Na3In2Sn [P21/m] by the bands' velocities (r2SCAN, with PBEsol's spin-orbit correction) => unscreened free-carrier plasma energy (r2SCAN meta-GGA, any SOC correction included) 3.04 eV
AlGeTa [Fdd2, orthorhombic] by the bands' velocities (r2SCAN, with PBEsol's spin-orbit correction) => unscreened free-carrier plasma energy (r2SCAN meta-GGA, any SOC correction included) 4.36 eV